Crystal, Symmetry, Method, Number of electrons in occupied 5p states per I atom, Occupied I 5p band centre relative to the VBM [eV], Number of electrons in occupied 2p states per O atom, Occupied O 2p band centre relative to the VBM [eV]
EuV2O6(IO3), Pbcm, DFT-r2SCAN, 2.2, -5.01, 4.8, -2.29